DFT results

Task: estimate the DFT-PBEsol result for GaAlP₂ (#156) (under an applied pressure of 4 GPa).
Answer: lowest optical phonon at the zone centre (negative if imaginary) 64.34 cm⁻¹

Task: estimate the DFT-r2SCAN result for TbTl₉ (#65).
Answer: energy above competing phases 39 meV/atom and states at Fermi level 0.47 per eV per atom

Q: What does DFT-r2SCAN give for Lu4Sn3O12 (P-1)?
A: The density is 8.65 g/cm³, the energy above competing phases is 8 meV/atom and the cohesive energy is 6.15 eV/atom.

Q: What does DFT-r2SCAN give for VH₂BO₅ (#9)?
A: The volume is 8.9 Å³/atom.

Q: What does rev-vdW-DF2 give for TaSiC₂ (#156)?
A: The volume is 12.3 Å³/atom.

Task: estimate the DFT-r2SCAN result for Cr₂TaWO₈ (#44).
Answer: volume 10.7 Å³/atom

Task: estimate the DFT-r2SCAN result for NbCo2Al (P4/mmm).
Answer: density of states within about 0.2 eV of the Fermi level 0.650 states/eV per atom and mean Fermi velocity 4.268 10⁵ m/s

Q: What does DFT-PBE give for Eu₂RhIr (#38)?
A: The magnetic moment is 3.33 μB/atom.